With AMSET without the carriers' screening of phonons (r2SCAN's bands fitted to HSE06's, with spin-orbit coupling), we obtain for triclinic KSb2Se4 (P-1, #2) a p-type carrier mobility at 600 K computed with AMSET of 6 cm² V⁻¹ s⁻¹, a peak thermoelectric power factor (PF) for holes calculated with AMSET at 600 K of 5.1 μW/(cm K²), an AMSET thermopower at 600 K for 10¹⁹ cm⁻³ hole doping of 421 uV/K, a maximum p-type thermoelectric figure of merit at 600 K (assumed κ_L) of 0.26, an AMSET-calculated p-type mobility at 600 K along the axis with the second-highest mobility of 6 cm² V⁻¹ s⁻¹ and a hole POP scattering rate at 600 K (undoped crystal) of 285.0 per ps.
With AMSET (r2SCAN's bands fitted to HSE06's, with spin-orbit coupling), we obtain for tetragonal CuScOSe (P4/nmm, #129) (temperature: 600, bands: hse06, carriers: holes, doping: 21) a p-type carrier mobility at 600 K computed with AMSET of 7 cm² V⁻¹ s⁻¹, an AMSET-calculated p-type mobility at 600 K along the axis with the second-highest mobility of 10 cm² V⁻¹ s⁻¹, a ratio of POP to total scattering rate for holes in the pristine crystal at T = 600 K of 96 %, a hole POP scattering rate at 600 K (undoped crystal) of 317.8 per ps, an AMSET hole mobility at p = 10²¹ cm⁻³ and 600 K of 24 cm² V⁻¹ s⁻¹ and a σ (AMSET, p = 10²¹ cm⁻³, T = 600 K) of 3776 S/cm.
Calculations on tetragonal Li2PbGeS4 (I-42m, #121) (temperature: 600, bands: hse06, carriers: holes, doping: 19) with AMSET without the carriers' screening of phonons (r2SCAN's bands fitted to HSE06's, with spin-orbit coupling) yield a p-type carrier mobility at 600 K computed with AMSET of 5 cm² V⁻¹ s⁻¹, an AMSET-calculated p-type mobility at 600 K along the axis with the second-highest mobility of 6 cm² V⁻¹ s⁻¹, a ratio of POP to total scattering rate for holes in the pristine crystal at T = 600 K of 99 %, a hole POP scattering rate at 600 K (undoped crystal) of 544.5 per ps, a hole drift mobility μ computed using AMSET at a carrier density of 10¹⁹ cm⁻³ and 600 K of 5 cm² V⁻¹ s⁻¹ and a σ (p = 10¹⁹ cm⁻³, 600 K, AMSET) of 8 S/cm.
With AMSET without the carriers' screening of phonons (r2SCAN's bands fitted to HSE06's, with spin-orbit coupling), we obtain for Be5Te3Se2 (C2) (temperature: 600, bands: hse06, carriers: holes, doping: 19) a p-type carrier mobility at 600 K computed with AMSET of 65 cm² V⁻¹ s⁻¹, an AMSET-calculated p-type mobility at 600 K along the axis with the second-highest mobility of 63 cm² V⁻¹ s⁻¹, a ratio of POP to total scattering rate for holes in the pristine crystal at T = 600 K of 88 %, a hole POP scattering rate at 600 K (undoped crystal) of 41.6 per ps, a hole drift mobility μ computed using AMSET at a carrier density of 10¹⁹ cm⁻³ and 600 K of 38 cm² V⁻¹ s⁻¹ and a σ (p = 10¹⁹ cm⁻³, 600 K, AMSET) of 60 S/cm.
Calculations on CaBi2Te4 (R-3m) with AMSET without the carriers' screening of phonons (r2SCAN's bands fitted to HSE06's, with spin-orbit coupling) yield a p-type carrier mobility at 600 K computed with AMSET of 29 cm² V⁻¹ s⁻¹, a peak thermoelectric power factor (PF) for holes calculated with AMSET at 600 K of 3.2 μW/(cm K²), an AMSET thermopower at 600 K for 10¹⁹ cm⁻³ hole doping of 80 uV/K, a maximum p-type thermoelectric figure of merit at 600 K (assumed κ_L) of 0.15, an AMSET-calculated p-type mobility at 600 K along the axis with the second-highest mobility of 41 cm² V⁻¹ s⁻¹ and a hole POP scattering rate at 600 K (undoped crystal) of 158.0 per ps.